Calculated properties

With HISS+SOC, we obtain for Ge₃Al₅ (space group Cmmm, orthorhombic) (remark: doubtful: it relaxed to a cell whose proportions differ from the given one's by over 8%) a calculated E_gap of 0.0 eV.
With LDA, we obtain for lithium monoboride (space group P6₃/mmc, hexagonal) a formation energy from the elements of -0.2 eV per atom.
Calculations on Er2Cu3Si (space group Pmm2) with r²SCAN yield a shear modulus of 43 GPa and an elastic modulus (E) of 113 GPa.
With r2SCAN+U, we obtain for La₅Ti₅O₁₇ (space group Pnnm, orthorhombic) a net magnetization of 0.034 T and an electron spin polarisation at εF of 91 %.
With SevenNet-0 (machine-learned potential), we obtain for lead diselenide (space group Pnnm, orthorhombic) a volume of 33 Å³/atom.
Calculations on positive charge carriers (holes) in SbTeSe (space group C2/m, monoclinic) with r2SCAN+SOC (remark: The undoped crystal's own electrons and holes change the coefficient by 10 μV/K or more up to 10¹⁹ per cm³ at 300 K, up to 10²⁰ at 600 K and up to 10²⁰ at 900 K, and the second set's often at heavier doping and lower temperature too. Those values, of which some even have their sign reversed, hang on the overlap, and on giving electrons and holes the same relaxation time. r2SCAN can close a real gap. HSE06 gives these bands a gap of 0.21 eV) yield a maximum power factor divided by relaxation time at 300 K of 32 ×10¹⁰ W/(m K² s), a maximum power factor divided by relaxation time at 600 K of 64 ×10¹⁰ W/(m K² s) and a maximum power factor divided by relaxation time at 900 K of 75 ×10¹⁰ W/(m K² s).
Calculations on MgHg₂ZnTe₄ (space group I-42m, tetragonal) (temperature: 300) with derived from AMSET without the carriers' screening of phonons (r2SCAN's bands fitted to HSE06's, with spin-orbit coupling), and from the phonons' Boltzmann equation (r2SCAN+rVV10) yield a ZT_max (p-type, T = 600 K, κph scaled from 300 K) of 0.76.
Calculations on Ca3BiP (space group Pm-3m) with r2SCAN+rVV10 yield a shear modulus of 30.6 GPa, an elastic modulus (E) of 73.6 GPa, a Poisson ratio of 0.20, a density of 3.83 g cm⁻³, a K of 41.0 GPa and a universal elastic anisotropy (AU) of 0.89.
Calculations on CuZn₂AlSe₄ (space group I-42m, tetragonal) with r2SCAN+rVV10 yield a density of 5.09 g cm⁻³, a signed distance to the hull of all other phases (positive above) of 0 meV per atom and a cohesive energy (E_coh) of 3.54 eV per atom.
With r²SCAN, we obtain for CaCe₂PuN₄ (space group Imma, orthorhombic) a NN Ce–N separation of 2.43 angstrom, a NN Pu–N separation of 2.49 angstrom and a NN Ca–N separation of 2.57 angstrom.
With r²SCAN, we obtain for BaYPt10 (space group Pmmm) a volume of 19 Å³/atom.
With r2SCAN+U, we obtain for CsNi(SeO₄)₂ (space group R-3, rhombohedral) a hole effective mass mh* in the (001) plane of 11 mₑ and a hole effective mass along the c axis of 34 mₑ.
Calculations on RbZnSbBr₆ (space group P312, trigonal) with r2SCAN shifted to the HSE06 gap+SOC yield a refractive index n (λ → ∞) of 2.03, an electronic dielectric constant of 4.11, a real part of the complex refractive index at 589 nm of 2.14, a long-wavelength refractive-index anisotropy of 0.068, a birefringence at 589 nm of 0.085 and an Abbe number of 11.
Calculations on MgAg₂SnTe₄ (space group C2, monoclinic) with HSE yield a calculated E_gap of 1.1 eV.
Calculations on La₂BiO₂(101) deposited on InP(110) with r2SCAN+rVV10 (remark: this method failed a lab check: work of separation) yield a W_sep of 0.754 J/m^2.
Calculations on the (11-20) surface of Mg₂Cd₂S₃Te (space group P3m1, trigonal) (thickness t = 10.5 Å) with vdW-DF2 yield a surface ionization potential of 5.5 eV.
With a hydrogen-like model (on r2SCAN+rVV10's band mass), we obtain for interstitial F in Ge2TeSe (space group Pm) (remark: a hydrogen-like estimate) an acceptor ionization energy of 0.00 eV and an energy separation between the deepest defect level and the nearest band edge of 0.00 eV.
Calculations on a substitutional Ni impurity at the Zn site (NiZn) in ZnBeSi₂N₄ (space group I-4, tetragonal) with r2SCAN with HSE06 band edges yield a zero-phonon energy for electron capture at a centre of charge +1 of 3.18 eV, a Franck-Condon shift dFC for capture of an electron by a center of charge +1 of 0.50 eV, a mean phonon energy ħω for electron capture at q = +1 of 90 meV, a lower bound on the Huang–Rhys factor S for electron capture in charge state +1 of 5.6, a classical barrier for nonradiative electron capture in the +1 charge state of 3.58 eV and a luminescence peak if a centre of charge +1 captures an electron radiatively of 2.68 eV.
With HISS, we obtain for tantalum digermanide (space group I4/mmm, tetragonal) a calculated E_gap of 0.0 eV. In experiments on TaGe2 (C40, P6222), the band gap is 0 eV (a metal, no gap).
With r2SCAN+rVV10, we obtain for ordered Hg₀.₅Cd₀.₅S (space group R3m, rhombohedral) a NN Cd–S separation of 2.53 angstrom and a NN Hg–S separation of 2.55 angstrom.
With r2SCAN+rVV10, we obtain for YZrSb₂ (space group R-3m, rhombohedral) a NN Zr–Sb separation of 2.94 angstrom and a NN Y–Sb separation of 3.05 angstrom.
Calculations on K₃Pu₂TiS₆ (space group C2/m, monoclinic) with r2SCAN shifted to the HSE06 gap yield a refractive index n (λ → ∞) of 2.35, an electronic dielectric constant of 5.53, a real part of the complex refractive index at 589 nm of 3.01, a long-wavelength refractive-index anisotropy of 0.401, a birefringence at 589 nm of 1.253 and a photon energy hν at the 1 per micron onset of direct absorption of 2.03 eV.
Calculations on YPd₂Sn (space group Fm-3m, cubic) with r²SCAN yield an energy below which phonons contribute half of the electrical resistivity at 77 K of 3.1 meV.
Calculations on Cu₅Sc₅O₁₃ (space group P1, triclinic) with r²SCAN yield a stiffness coefficient c24 of -28.2 GPa, a stiffness coefficient c25 of 3.3 GPa, a stiffness coefficient c26 of -4.2 GPa, a stiffness coefficient c34 of 1.9 GPa, a stiffness coefficient c35 of 6.7 GPa and a stiffness coefficient c36 of -9.3 GPa.
With r2SCAN+rVV10, we obtain for Ca₈SnBi₅ (space group I-4, tetragonal) an average Bader volume per Ca atom of 15.9 Å^3, an average Bader volume per Sn atom of 51.6 Å^3 and an average Bader volume per Bi atom of 52.8 Å^3.
With r²SCAN, we obtain for BaNbV₂O₈ (space group C2/m, monoclinic) a Curie transition temperature of 94 K, a mean-field estimate of the ordering temperature of 321 K, a Curie-Weiss temperature θCW of 318 K and a magnon energy bandwidth of 921 meV.
Calculations on PtPd₂Zn₆ (space group C2/m, monoclinic) (under biaxial strain of -1.5% in the (001) plane) with LDA yield a DOS near EF (about ±0.2 eV) of 0.264 states/eV per atom.
With r²SCAN, we obtain for Sr₂MnTaO₆ (space group Fm-3m, cubic) a density of 6.720 g cm⁻³, a nearest-neighbor distance averaged over all atoms of 2.145 angstrom, a cell length a of 7.943 angstrom and an average of the 6 shortest interatomic distances from the Mn site of 1.994 angstrom.
Calculations on β-LiAsSe₂ with r²SCAN yield an electric field gradient Vzz at Li of 0.066 ×10²¹ V/m², a quadrupole asymmetry parameter for lithium of 0.16, a Li quadrupolar coupling constant CQ (absolute value) of 0.064 MHz, a Li NQR frequency ν_NQR (highest line) of 0.032 MHz, an electric field gradient Vzz at As of -16.9 ×10²¹ V/m² and a quadrupole asymmetry parameter for arsenic of 0.37.
With GGA-PBEsol, we obtain for Ti2Cu3 (space group I4/mmm) (+0.5% biaxial strain in the (001) plane) a calculated E_gap of 0.0 eV.
With r2SCAN+U, we obtain for Cs₂Ce₃Br₈ (space group P-1, triclinic) an electric field gradient Vzz at Cs of -8.28 ×10²¹ V/m², a quadrupole asymmetry parameter for cesium of 0.47, a Cs quadrupolar coupling constant CQ (absolute value) of 0.687 MHz and a Cs NQR frequency ν_NQR (highest line) of 0.144 MHz.
With r²SCAN, we obtain for Sc₂InGe (space group P2₁/m, monoclinic) an unscreened Drude ħω_p of 3.36 eV, a minimum unscreened plasma energy over polarizations of 2.32 eV, an energy of the lowest plasmon mode of 14.04 eV, a solar absorptance of an opaque sample of 51 %, a visible transmittance T_vis at a film thickness of 10 nm of 28 % and a hyperbolic bandwidth of 0.00 eV.